| Crystal | Space group | Functional | Unit cell volume (Z = 1) [Å³] |
|---|---|---|---|
| Zr2ZnSi2As2 | P-4m2 | PBEsol | 125.1 |